FeGaTeO6 in P-31c, trigonal by r2SCAN -> unit cell volume 190.3 Å³, number of formula units Z 2
WMo3N4 in P-3m1, trigonal by PET-MAD-S 1.6 (machine-learned potential) -> cell volume V 80.13 Å³, number of formula units Z 1